Calculated properties

| compound | space group | case | functional | remark | result | observed |
|---|---|---|---|---|---|---|
| Os1 Sc2 Sn1 | #123 | - | DFT (r2SCAN) | - | magnetic moment per atom 0.0 μB per atom | - |
| Rh4 Ti1 Zn3 | #139 | - | DFT (r2SCAN) | - | mean atoms-in-molecules (AIM) basin volume for Ti 8.9 Å³; mean atoms-in-molecules (AIM) basin volume for Rh 16.8 Å³; mean atoms-in-molecules (AIM) basin volume for Zn 10.7 Å³ | - |
| Fe1 Ni1 O4 Sn1 | #74 | neutral Ni<sub>Sn</sub> center, calculated in a cell of 28 atoms | DFT (r2SCAN) | doubtful: the run may have ended in a false, metastable or unconverged electronic or spin state | total spin moment m<sub>s</sub> of the cell 12 μB | - |
| Ba2 Zn1 | #139 | - | hybrid DFT (HSE06) | - | average DOS within approximately ±0.2 eV of the Fermi level 0.884 states/eV per atom; mean Fermi speed 4.781 10⁵ m/s | - |
| TlAlF4 | P4/mmm | - | r2SCAN + SOC | - | energy separation of the spin-split valence bands 0.00 meV; coefficient α of the SOC-induced valence-band spin splitting 0.00 eV Å; CB spin splitting 0.00 meV; spin-splitting strength α in the conduction band 0.00 eV Å | - |
| Ce1 O2 Pm1 Te1 | #107 | - | DFT (r2SCAN) | 4f levels left out | E_above_hull 0.0 meV per atom; ρ 6.96 g/cc; total magnetization excluding the 4f moments of promethium 1 μB per formula unit; ΔH<sub>f</sub> (incl. SOC) -3.195 eV per atom | - |
| C1 Ca1 N2 | #166 | temperature: 300 K | DFT (r2SCAN) | - | frequency ω at which the normalized cumulative κ<sub>L</sub> of 100 nm grains reaches 50% 130 1/cm; frequency ω at which the normalized cumulative κ<sub>L</sub> of 100 nm grains reaches 90% 236 1/cm | - |
| Au | - | vacancy-mediated silicon diffusion on the gold sublattice | DFT (r2SCAN) | - | three-dimensional migration energy 0.08 eV; peak energy of the highest guest-atom jump 0.05 eV; activation energy for diffusion 0.24 eV; E<sub>form</sub>(vacancy) 0.46 eV; impurity-vacancy binding energy (positive for attraction) 0.31 eV | - |
| Li3SmSb2 | P-3m1 | - | DFT (r2SCAN) | - | density of states at the Fermi level 0.016 per eV per atom | - |
| Ba2 La1 Mn1 Se5 | #36 | - | r2SCAN+rVV10 | - | volume 30 Å³ per atom | - |
| rock-salt GaN | - | -3% (111) biaxial strain, out-of-plane dimension fixed | WC | - | calculated bandgap 0.8 eV | unstrained GaN (2H, P63mc): band gap 3.4 eV |
| amorphous Si4O5N2 | - | Fe on Si's site, mean over sites | hybrid DFT (HSE06) | this method failed its lab check in oxides; a learned potential made the glass; HSE06 spreads holes too much in silica; the carrier often lies away from the defect | charge-state transition level (+/0) referenced to the VBM 0.19 eV; charge-state transition level (+/0) under the CBM 5.27 eV | - |
| Sc2SeS2 | Immm | - | r2SCAN + SOC | - | intrinsic conductivity normalised by the relaxation time τ at 900 K 0.00058 ×10¹⁸ per Ω m s | - |
| Ag1 Br6 Mn2 | #162 | - | r2SCAN+U+rVV10 | - | Ag local moment -0.16 μB; Mn local moment 4.43 μB; Br local moment -0.03 μB | - |
| PbZn8Sn3O16 | P2 | (001) surface | DFT (r2SCAN) | - | surface energy per unit area 1.1 J/m² | - |
| W3RuIr2 | P4/mmm | - | DFT (r2SCAN) | - | reflectivity (450 nm) 62 %; reflectivity (550 nm) 57 %; reflectivity (633 nm) 56 %; reflectivity (650 nm) 57 % | - |
| Ag1 La2 Rh2 | #71 | - | DFT (r2SCAN) | - | 4d orbital population per Ag atom (occupied states) 9.7; E<sub>F</sub>-referenced center of mass of the occupied Ag 4d partial DOS -5.22 eV | - |
| Ba1 In2 Sn2 | #139 | - | DFT (r2SCAN) | - | 5p orbital population per Ba atom (occupied states) 6.0; E<sub>F</sub>-referenced center of mass of the occupied Ba 5p partial DOS -14.68 eV; 5s orbital population per In atom (occupied states) 1.3; E<sub>F</sub>-referenced center of mass of the occupied In 5s partial DOS -5.34 eV; 5p orbital population per In atom (occupied states) 1.9; E<sub>F</sub>-referenced center of mass of the occupied In 5p partial DOS -3.71 eV | - |
| Cd2 Ge1 S4 | #121 | - | hybrid DFT (HSE06) | - | calculated bandgap 3.1 eV | - |
| Br1 H1 Pb1 S1 | #12 | - | r2SCAN + SOC | - | energy separation of the spin-split valence bands 0.00 meV; coefficient α of the SOC-induced valence-band spin splitting 0.00 eV Å; CB spin splitting 0.00 meV; spin-splitting strength α in the conduction band 0.00 eV Å | - |
| In1 Ir2 Nb2 Sb1 | #122 | - | DFT (r2SCAN) | - | single-crystal elastic constant C11 278 GPa; single-crystal elastic constant C12 137 GPa; single-crystal elastic constant C13 138 GPa; single-crystal elastic constant C33 277 GPa; single-crystal elastic constant C44 77.6 GPa; single-crystal elastic constant C66 78.5 GPa | - |
| Cd1 Sb2 | #98 | - | r2SCANh | - | calculated bandgap 0.6 eV | - |
| HgZr4S8 | R-3m | - | r2SCAN+rVV10 | - | VB1–VB2 splitting 1.26 eV | - |
| B4 C1 | #8 | - | Boltzmann equation in the hybrid HSE06 | - | relative coherence contribution to the lattice thermal conductivity at 300 K (BTE, HSE06) 0.19 %; κ<sub>ph</sub> anisotropy ratio (max/min, 300 K, HSE06-BTE) 1.17; κ<sub>L</sub> along the lowest-κ direction at 300 K (HSE06, BTE) 162.90 W/(m·K); average phonon linewidth-to-frequency ratio at 300 K from the Boltzmann transport equation with HSE06 0.17 %; Tr(κ<sub>ph</sub>)/3 at 300 K at the HSE06 level 175.5 W/(m·K) | B4 C1 (R-3m): thermal conductivity 28 W/(m K) (ceramic, 303 to 373 K) |